DFT results

crystal, symmetry, functional, result
laurionite-type SrOHI, -, DFT-r2SCAN, "root mean square displacement (RMSD) of H along the crystallographic a axis at 298 K 0.212 Å; square root of the b-axis mean-square displacement of H at 298 K 0.249 Å; u_rms,∥c(H, 298 K) 0.198 Å; root mean square displacement (RMSD) of I along the crystallographic a axis at 298 K 0.135 Å; square root of the b-axis mean-square displacement of I at 298 K 0.143 Å; u_rms,∥c(I, 298 K) 0.144 Å"
BaTiNb2O8, C2/m, DFT-r2SCAN, shear modulus 27.2 GPa; elastic modulus (E) 67.7 GPa; Poisson's ratio 0.25; mass per unit volume 4.16 g/cm³; bulk modulus 33.5 GPa; universal anisotropic index 2.1